Computed values

Within r²SCAN+U, rhombohedral NiPt(BO₃)₂ in R3̄, No. 148 is found to have a m_e* (∥ ab) of 3.2 m_e and a c-axis electron effective mass of 3.7 m_e.